Computed values

the Bethe-Salpeter equation for an X-ray absorption spectrum (on r²SCAN's bands) predicts that Be₂ClF₇ (#9) has a X-ray absorption cross section at the first maximum of the chlorine K edge from the Bethe–Salpeter equation of 1.33 Mb.